[r²SCAN] Nb-Co-Ru compound NbCoRu₂ (space group Amm2) (remark: metallic, and in good metals electrons carry most of the heat): bulk over shear modulus = 2.53, longitudinal sound speed = 5.90 km/s, transverse sound speed = 3.00 km/s, mean sound speed = 3.36 km/s, Debye temperature = 416 K, minimum lattice thermal conductivity = 1.1 W/(m K)
[r²SCAN] NiPd3Zn12 (space group P4/mmm) (remark: metallic, and in good metals electrons carry most of the heat): bulk over shear modulus = 3.29, longitudinal sound speed = 4.57 km/s, transverse sound speed = 2.13 km/s, mean sound speed = 2.39 km/s, Debye temperature = 299 K, minimum lattice thermal conductivity = 0.86 W/(m K)
[r²SCAN] yttrium zinc nitride (YZn₃N₃) (space group P6₃/mmc): bulk over shear modulus = 1.76, longitudinal sound speed = 6.61 km/s, transverse sound speed = 3.76 km/s, mean sound speed = 4.18 km/s, Debye temperature = 539 K, minimum lattice thermal conductivity = 1.5 W/(m K)
[r²SCAN] Ni-Ga-Al compound Ni₂GaAl₃ (space group P4̄m2) (remark: metallic, and in good metals electrons carry most of the heat): bulk over shear modulus = 2.26, longitudinal sound speed = 6.26 km/s, transverse sound speed = 3.30 km/s, mean sound speed = 3.69 km/s, Debye temperature = 447 K, minimum lattice thermal conductivity = 1.2 W/(m K)
[r2SCAN+rVV10] Hf2Se3S (space group Pmn21): bulk over shear modulus = 1.60, longitudinal sound speed = 3.02 km/s, transverse sound speed = 1.76 km/s, mean sound speed = 1.96 km/s, Debye temperature = 200 K, minimum lattice thermal conductivity = 0.43 W/(m K)
[r2SCAN+U] thallium vanadium fluoride (Tl₃VF₆) (space group R3̄m): bulk over shear modulus = 2.53, longitudinal sound speed = 2.53 km/s, transverse sound speed = 1.29 km/s, mean sound speed = 1.44 km/s, Debye temperature = 160 K, minimum lattice thermal conductivity = 0.39 W/(m K)
[r2SCAN+rVV10] C10H10Br2N2O3 (space group P-1): bulk over shear modulus = 2.94, longitudinal sound speed = 2.90 km/s, transverse sound speed = 1.40 km/s, mean sound speed = 1.57 km/s, Debye temperature = 212 K, minimum lattice thermal conductivity = 0.65 W/(m K)
[r²SCAN] Cr3GeC2 (space group P63/mmc) (remark: metallic, and in good metals electrons carry most of the heat): bulk over shear modulus = 1.67, longitudinal sound speed = 6.51 km/s, transverse sound speed = 3.76 km/s, mean sound speed = 4.17 km/s, Debye temperature = 560 K, minimum lattice thermal conductivity = 1.6 W/(m K)
[r²SCAN] scandium carbide (Sc₄C₃) (space group I4̄3d): bulk over shear modulus = 1.69, longitudinal sound speed = 7.44 km/s, transverse sound speed = 4.28 km/s, mean sound speed = 4.75 km/s, Debye temperature = 596 K, minimum lattice thermal conductivity = 1.6 W/(m K)
[r²SCAN] barium calcium zinc silicide (BaCaZn₂Si₂) (space group P3̄m1) (remark: metallic, and in good metals electrons carry most of the heat): bulk over shear modulus = 1.32, longitudinal sound speed = 5.04 km/s, transverse sound speed = 3.10 km/s, mean sound speed = 3.42 km/s, Debye temperature = 354 K, minimum lattice thermal conductivity = 0.76 W/(m K)
[r²SCAN] Sc-Co-Rh compound Sc₄CoRh₃ (space group P4/mmm) (remark: metallic, and in good metals electrons carry most of the heat): bulk over shear modulus = 2.15, longitudinal sound speed = 5.60 km/s, transverse sound speed = 3.00 km/s, mean sound speed = 3.35 km/s, Debye temperature = 394 K, minimum lattice thermal conductivity = 1.0 W/(m K)
[r²SCAN] Hf-Ti-Al compound HfTiAl₄ (space group F4̄3m) (remark: metallic, and in good metals electrons carry most of the heat): bulk over shear modulus = 1.18, longitudinal sound speed = 6.87 km/s, transverse sound speed = 4.33 km/s, mean sound speed = 4.76 km/s, Debye temperature = 557 K, minimum lattice thermal conductivity = 1.3 W/(m K)